DFT results

(111)-oriented Zr$_2$Co$_6$B surface [Fm-3m], ZrCo$_3$-terminated, with B beneath by DFT (r2SCAN) -> direction-averaged surface stress (tensile positive) 1.7 N/m
(001)-oriented Ta surface [P-42$_1$m], terminated by half a layer of Ta, with 11 Ta beneath by DFT (r2SCAN) -> direction-averaged surface stress (tensile positive) 3.0 N/m
(100)-oriented TiRuRhGa surface [F-43m], terminated by half a layer of RuRh, with TiGa beneath by DFT (r2SCAN) -> direction-averaged surface stress (tensile positive) 2.5 N/m
(110)-oriented MnPt$_8$ surface [I4/mmm], terminated by 3 Pt, with MnPt$_2$ beneath by DFT (r2SCAN) -> direction-averaged surface stress (tensile positive) 2.8 N/m
GaAlO2 [R-3m], (0001) surface, ending in half a plane of Ga over O by DFT (r2SCAN) -> direction-averaged surface stress (tensile positive) -0.6 N/m
(101)-oriented zircon-type YbVO$_4$ surface, Yb-terminated, with 2 O beneath by DFT (r2SCAN) -> direction-averaged surface stress (tensile positive) -0.1 N/m
(011)-oriented PbC$_2$O$_4$·2H$_2$O surface [Pnma], terminated by H (out of OH), with O (out of OH) and H beneath by r²SCAN+rVV10 -> direction-averaged surface stress (tensile positive) 0.4 N/m
Pt3V2S8 [Pbam], (010) surface, ending in S over Pt and S by DFT (r2SCAN) -> direction-averaged surface stress (tensile positive) 0.2 N/m
(101)-oriented PtS surface [P4$_2$/m], Pt-terminated, with 2 S beneath by DFT (r2SCAN) -> direction-averaged surface stress (tensile positive) -0.1 N/m
(001)-oriented Ni$_7$PdSi$_8$ surface [P-1], Ni$_3$PdSi$_4$-terminated, with Ni$_4$Si$_4$ beneath by DFT (r2SCAN) -> direction-averaged surface stress (tensile positive) 0.1 N/m
RuP [Pnma], (101) surface, ending in P over P and Ru by DFT (r2SCAN) -> direction-averaged surface stress (tensile positive) 4.5 N/m
(01-12)-oriented Ti$_5$Al$_2$C$_3$ surface [R-3m], terminated by half a layer of TiC, with Al beneath by DFT (r2SCAN) -> direction-averaged surface stress (tensile positive) 0.3 N/m